Simulation summary

We ran DFT-HSE06 on AlIn2P3 (No. 164) (ε_biax = -3% in the (0001) plane, all other strains zero) and found that its calculated band gap is 0.0 eV.
We ran DFT-PBEsol on aluminium arsenide (under uniaxial strain of -3% in the [110] direction) and found that its calculated band gap is 1.1 eV. Experimentally, unstrained AlAs (zincblende, F-43m) has a band gap of 2.15 eV (300 K, indirect, excitonic gap, photoluminescence).
When AsBa2MgP (No. 36) is calculated with DFT-HSE06, the calculated band gap is 1.6 eV.
When Cd2HgMg2S6Zn (No. 8) is calculated with DFT-HSE06, the calculated band gap is 2.5 eV.
When Ag2Cs2HfS4 (No. 21) is calculated with EV93, the calculated band gap is 2.6 eV.
We ran DFT-HSE06 on AlCo4GeMn2 (No. 166) and found that its calculated band gap is 0.0 eV.
We ran DFT-HSE06 on n = 3 Ruddlesden-Popper Ca4Mn3O10 and found that its calculated band gap is 2.6 eV.
When As2Cs2InLi (No. 72) is calculated with DFT-HSE06, the calculated band gap is 1.6 eV.
When lanthanum yttrium sulfide (No. 11) is calculated with DFT-HSE06, the calculated band gap is 1.7 eV.
When MoRbS3SeTa (No. 25) is calculated with DFT-HSE06, the calculated band gap is 1.2 eV.
When In4Sb2Se9 (No. 8) (in the unit cell of Bi4Sb2Se9) is calculated with r2SCAN+D3(BJ), the calculated band gap is 0.3 eV.
When AlCuGaTi (No. 47) is calculated with MS1, the calculated band gap is 0.0 eV.
We ran rev-vdW-DF2 on IrPt (No. 166) and found that its calculated band gap is 0.0 eV.
When Ti2Zr2O (P4/mmm) (-0.8% biaxial strain in the (110) plane) is calculated with WC, the calculated band gap is 0.0 eV.
When Sc2IrAuC (P4/mmm) is calculated with DFT-HSE06, the calculated band gap is 0.0 eV.
We ran DFT-HSE06 on LaYSc2S4 (P2/m) and found that its calculated band gap is 0.0 eV.